Calculated properties

AmCu3S3 (P-31m) by HSE06 hybrid DFT -> computed smallest valence-to-conduction band separation at the same k-point 0.75 eV
B3BiF12 (P6_3/m) by r2SCAN meta-GGA (remark: without LO-TO splitting) -> highest Γ-point phonon frequency 1334 cm-1
BaCaCdSb2 (Cmc21) by r²SCAN+rVV10 -> enthalpy of formation -0.98 eV per atom
CPbZr2 MAX phase by HSE06 hybrid DFT -> enthalpy of formation -0.83 eV per atom
HgRb2S2 (Pbcm) by r2SCAN meta-GGA -> temperature derivative of the valence band maximum energy at 300 K without thermal expansion 0.82 meV/K, zero-point renormalization of the valence band maximum at fixed lattice parameters 144 meV, valence band edge shift at 300 K (fixed lattice) 340 meV
Ag2Cs2I6Sr (C2/m) by r²SCAN+rVV10 -> Sr-site Vzz 2.34 ×10²¹ V/m², strontium electric field gradient (EFG) asymmetry parameter 0.76, abs(CQ) for Sr 17.3 MHz, highest Sr NQR frequency 2.74 MHz
Au7Cu5 (C2/m) by r2SCAN meta-GGA -> ε″ (interband, 0.5 eV) 82, ε″ (interband, 0.75 eV) 34, ε″ (interband, 1 eV) 12, ε″ (interband, 1.25 eV) 6.1, ε″ (interband, 1.5 eV) 3.7, ε″ (interband, 2 eV) 7.7
barium monosilicide (Cmcm), free carriers (electrons) by HSE06+SOC -> highest power factor normalised by the relaxation time at 300 K 0.58 ×10¹⁰ W/(m K² s), highest power factor normalised by the relaxation time at 600 K 4.6 ×10¹⁰ W/(m K² s), highest power factor normalised by the relaxation time at 900 K 11 ×10¹⁰ W/(m K² s)
Ag2MnS4Tl (I-42m) by r2SCAN meta-GGA -> total magnetic moment per atom 0.25 μ_B/atom
Fe2TeO6 (P42/mnm), (001) surface, ending in FeO2 over TeO2 by r²SCAN+U -> local moment on the iron atoms nearest the surface 3.78 μ_B
BCBF (Cm) by r2SCAN meta-GGA (remark: signs depend on the cell's orientation) -> electro-optical coefficient r23 2.60 pm/V, electro-optical coefficient r13 -1.40 pm/V, electro-optical coefficient r51 -1.22 pm/V, electro-optical coefficient r33 0.66 pm/V, electro-optical coefficient r31 0.57 pm/V, electro-optical coefficient r62 0.56 pm/V
ScNbO4(110) (P2/c) on top of Ca2Ta2O7(110) (Fd-3m) by r²SCAN+rVV10 with HSE06 band edges -> valence-band offset (ScNbO4 minus Ca2Ta2O7) -1.34 eV, conduction-band offset (ScNbO4 minus Ca2Ta2O7) 0.09 eV
AgCrGe2 (Pmm2) by r2SCAN meta-GGA -> volume 19.2 Å3/atom
β-tin monosulfide, copper interstitial by the study of a defect (r²SCAN+rVV10, against HSE06's band edges) -> defect formation energy (DFE) with EF at the center of the band gap, under defect-favoring growth conditions 0.47 eV, energy to form the interstitial from its elemental reservoir at a mid-gap Fermi level 0.47 eV
YNb2Mn9 (C2/m) by r2SCAN meta-GGA -> elastic stiffness C46 1.7 GPa
CGe2Sc4 (I4/mmm) by r2SCAN meta-GGA -> average Bader charge of Sc 1.60 e, average Bader charge of Ge -2.09 e, average Bader charge of C -2.21 e
Al5C3N (P6_3/mmc) by a thermal average over PBEsol's bands (fitted to HSE06's) -> conduction-band conductivity mass m*σ based on HSE06 band energies 0.362 m₀
Zr3Fe2 (P4/mmm) by r2SCAN meta-GGA -> B0 110 GPa
dichlorodifluoromethane (Fdd2), at a pressure of 6 GPa by HSE06+D3(BJ) -> computed lowest direct band-gap energy E_dir 7.253 eV
AuI(001) (P4_2/ncm) on a GaAs(110) (F-43m) substrate by r²SCAN+rVV10 -> W_sep 0.185 J m-2, shortest interfacial contact distance 3.56 angstrom, dipole potential step across the interface -0.0558 eV
sodium ditellurite (C2/c) by r2SCAN meta-GGA -> average Bader charge of Na 0.89 e, average Bader charge of Te 2.30 e, average Bader charge of O -1.28 e
CdGaON (Pca21) by r²SCAN shifted to the HSE06 gap -> a-axis refractive index at 589 nm 2.39, nb(589 nm) 2.56, index of refraction for c-polarized light (589 nm) 2.37
MoO(PO4) (P4/n), (001) surface, ending in O over Mo and 4 O by r²SCAN+U+rVV10 -> specific surface energy 0.36 J m-2
thallium dihydrogen phosphite (Pna2_1), free carriers (electrons) by r²SCAN+SOC -> Seebeck coefficient α for a doping density of 1e+18/cm³ at 600 K -567 uV/K, Seebeck coefficient α for a doping density of 1e+19/cm³ at 600 K -370 uV/K, Seebeck coefficient α for a doping density of 1e+20/cm³ at 600 K -184 uV/K, Seebeck coefficient α for a doping density of 1e+21/cm³ at 600 K -52 uV/K